Calculated properties

## AlN in F-43m, P = 3 GPa
r²SCAN results
Tr(κ$_{L}$)/3 at 300 K: 335.8 W/m·K
isotropic average of the lattice thermal conductivity tensor at 300 K in the absence of isotopic disorder: 336.5 W/m·K
experiment: AlN (P63mc) at ambient pressure: thermal conductivity = 285 W/(m K) (300 K)

## ordered Mg$_{0.5}$Zn$_{0.5}$O in P4/mmm, uniaxially strained by +1.5% along [110]
r²SCAN results
Tr(κ$_{L}$)/3 at 300 K: 17.15 W/m·K
300 K lattice thermal conductivity (LTC) transverse to the c axis: 17.59 W/m·K
lattice thermal conductivity parallel to c (300 K): 16.27 W/m·K
isotropic average of the lattice thermal conductivity tensor at 300 K in the absence of isotopic disorder: 17.58 W/m·K

## anatase-type SnO$_{2}$
GGA-PBEsol results
Tr(κ$_{L}$)/3 at 300 K: 19.11 W/m·K
300 K lattice thermal conductivity (LTC) transverse to the c axis: 21.62 W/m·K
experiment: SnO2 (P42/mnm): thermal conductivity = 0.29 W/(cm K), or 29 W/(m K); SnO2 (rutile, P42/mnm): thermal conductivity = 55 W/(m K) (in the basal plane)

## CuAuAl$_{2}$O$_{4}$ in P-6m2, 1/1 superlattice
r²SCAN results
Tr(κ$_{L}$)/3 at 300 K: 35.97 W/m·K
300 K lattice thermal conductivity (LTC) transverse to the c axis: 40.89 W/m·K
lattice thermal conductivity parallel to c (300 K): 26.12 W/m·K
isotropic average of the lattice thermal conductivity tensor at 300 K in the absence of isotopic disorder: 36.19 W/m·K

## GeSi5 in I-4m2
PET-OMat-S (machine-learned potential) results
Tr(κ$_{L}$)/3 at 300 K: 59.95 W/m·K
300 K lattice thermal conductivity (LTC) transverse to the c axis: 67.38 W/m·K
lattice thermal conductivity parallel to c (300 K): 45.08 W/m·K
isotropic average of the lattice thermal conductivity tensor at 300 K in the absence of isotopic disorder: 66.29 W/m·K

## AlB$_{3}$N$_{4}$ in P-43m, P = 16 GPa
PET-OMat-S (machine-learned potential) results
Tr(κ$_{L}$)/3 at 300 K: 164.3 W/m·K
isotropic average of the lattice thermal conductivity tensor at 300 K in the absence of isotopic disorder: 174.0 W/m·K

## CuSi2P3 in Imm2, at 12 GPa
PET-OMAD-S (machine-learned potential) results
Tr(κ$_{L}$)/3 at 300 K: 17.00 W/m·K
isotropic average of the lattice thermal conductivity tensor at 300 K in the absence of isotopic disorder: 17.22 W/m·K

## zincblende Si$_{0.5}$Ge$_{0.5}$ in F-43m, +1.2% isotropic strain within the (111) plane
PET-OMAD-S (machine-learned potential) results
Tr(κ$_{L}$)/3 at 300 K: 98.64 W/m·K
300 K lattice thermal conductivity (LTC) transverse to the c axis: 97.35 W/m·K
lattice thermal conductivity parallel to c (300 K): 101.2 W/m·K
isotropic average of the lattice thermal conductivity tensor at 300 K in the absence of isotopic disorder: 134.5 W/m·K